{"compound": "Sc2SeTe2", "space_group": "R-3m", "method": "DFT (LDA)", "conventional cell volume (hexagonal axes) [Å³]": 380.8, "number of atoms in the cell": 15}
{"compound": "Nb3PdB6", "space_group": "Amm2", "method": "DFT (r2SCAN)", "unit cell volume (Z = 2) [Å³]": 197.8}
{"compound": "NaInTe2", "space_group": "I4/mcm", "method": "vdW-DF2", "cell volume (16 atoms) [Å³]": 564.5, "volume per atom [Å³]": 35.28}
{"compound": "In3PAs2", "space_group": "P3m1", "method": "DFT-PBEsol", "conventional cell volume [Å³]": 163.7, "number of atoms in the cell": 6}